Calculated properties

compound; functional; slope of SFE versus solute concentration [mJ/m² per at.%]; γ_SFE (pure host metal) [mJ/m²]; volume change per solute atom [Å³]
solid solution of scandium in gold; r²SCAN; 0.503; 32.428; 1.722